Task: estimate the DFT (r2SCAN) result for Pt5Ag (space group P-3m1).
Answer: conventional cell volume (6 atoms) 93.24 Å³

Task: estimate the MS-B86bl result for the Mn-Fe-Ir-Sn compound MnFeIrSn (space group Pmmm).
Answer: conventional cell volume (Z = 1) 59.35 Å³ and volume per atom 14.84 Å³

Q: What does DFT-PBEsol give for Ti2Si2O7 (space group C2/m)?
A: The conventional cell volume (22 atoms) is 240.7 Å³ and the volume per atom is 10.94 Å³.

Task: estimate the AM05 result for the Ni-Pt-Al compound Ni2PtAl3 (space group P3m1).
Answer: conventional cell volume 79.82 Å³ and number of formula units Z 1

Task: estimate the SevenNet-l3i5 (machine-learned potential) result for copper cadmium aluminum sulfide (CuCdAlS3) (space group Cm).
Answer: conventional cell volume (Z = 2) 252.0 Å³

Task: estimate the DFT-PBE result for delta-NbN.
Answer: conventional cell volume (Z = 4) 86.25 Å³

Q: What does DFT (r2SCAN) give for zirconium tantalum nitride (Zr3TaN2) (space group Cmcm)?
A: The conventional cell volume is 368.4 Å³ and the number of formula units Z is 4.

Q: What does DFT (r2SCAN) give for the Sc-Mn-Pt compound ScMnPt2 (space group P4/mmm)?
A: The conventional cell volume is 63.66 Å³ and the number of formula units Z is 1.

Q: What does DFT (r2SCAN) give for the Mo-Os compound Mo6Os (space group C2/m)?
A: The conventional cell volume is 432.0 Å³, the number of formula units Z is 4 and the volume per atom is 15.43 Å³.

Task: estimate the DFT (r2SCAN) result for the Ca-Sm-Ru compound Ca2SmRu2 (space group C2/m).
Answer: conventional cell volume 524.6 Å³ and number of atoms in the cell 20

Task: estimate the HISS result for the Hf-Sn compound Hf2Sn (space group I4/mmm).
Answer: conventional cell volume 129.8 Å³ and number of atoms in the cell 6

Task: estimate the DFT (r2SCAN) result for BaCu2S2 (space group Pnma).
Answer: conventional cell volume 385.2 Å³ and number of formula units Z 4

Q: What does DFT (r2SCAN) give for MgCd3Te3S (space group Cm)?
A: The conventional cell volume (16 atoms) is 512.2 Å³.

Task: estimate the DFT-PBEsol result for B2 NiAl (space group Pm-3m).
Answer: conventional cell volume 23.47 Å³ and number of formula units Z 1

Task: estimate the DFT-PBEsol result for Ca3Mg3La4 (space group P2/m) (remark: doubtful: the cells may differ in a second way, such as a distortion that only some of them made, so their differences needn't come from the stated change).
Answer: conventional cell volume (Z = 1) 320.9 Å³ and volume per atom 32.09 Å³

Q: What does DFT (r2SCAN) give for Tl4RuF6 (space group R-3c)?
A: The conventional cell volume (hexagonal axes) is 1239 Å³, the number of atoms in the cell is 66 and the volume per atom is 18.78 Å³.